crystal	symmetry	case	functional	work function [eV]
Nb₂W₂Mo	Fmm2, orthorhombic	(010)-oriented surface, 6.8 Å film	HISS	4.86
Pd₅InP	P4/mmm, tetragonal	(112)-oriented surface, terminated by 2 Pd over PdInP	r2SCAN	4.74
Sr₃Ga₄	Immm, orthorhombic	(010)-oriented surface, 4.7 Å film	PBEsol	2.15
SnTaS2	P63/mmc	(10-11) surface, ending in S over S and Ta	r2SCAN	4.76
TiRuSi	Pnma	(010) surface, 3.9 Å film	PBEsol	4.40
Ca₂FePtO₆	P2₁/c, monoclinic	(001)-oriented surface, terminated by 2 O over FePt	r2SCAN	6.09
EuCuOSe	P4/nmm	(100) surface, 7.8 Å film	r2SCAN	4.54
Ca₂NiAl₃	P6₃/mmc, hexagonal	(101̄1)-oriented surface, terminated by a half layer of Ca over Ca and 2 Al	r2SCAN	2.66
Cu2ZnSnTeSe3	Cm	(110) surface, ending in half a plane of Te over Zn	r2SCAN+rVV10	5.10
Ti₂Se₃	R3̄, rhombohedral	(101̄0)-oriented surface, terminated by Ti₂Se₃ over Ti₂Se₃	r2SCAN	5.00
Nb3Si2	P4/mbm	(201) surface	r2SCAN	4.46
Sc₃Os₃Ge₂B	Pnma, orthorhombic	(101)-oriented surface	r2SCAN	3.42
antiperovskite Sc₃InC	-	(110)-oriented surface, terminated by 2 Sc over ScInC	r2SCAN	2.94
Ti₄GaSn	P6̄m2, hexagonal	(112̄0)-oriented surface, 9.2 Å film	r2SCAN	4.42
cubic perovskite ScRh₃B	-	(110)-oriented surface, terminated by a half layer of Rh over ScRhB	r2SCAN	4.23
Ta2Te2Se	-	sheet	LDA	5.02